Simulation summary

* Cu10Sn3 with Al on 2 of 6 Sn sites: r²SCAN relative formation volume ΔV<sub>f</sub>/V<sub>elements</sub> -6.41 %, enthalpy of formation -0.0523 eV/atom, formation energy relative to competing phases 0.026 eV/atom
* Cu<sub>5</sub>Sn<sub>4</sub> with Bi substituted for 5 of the 12 Sn atoms: r²SCAN (remark: it fails the test of stability) relative formation volume ΔV<sub>f</sub>/V<sub>elements</sub> -8.73 %, enthalpy of formation 0.0592 eV/atom, formation energy relative to competing phases 0.086 eV/atom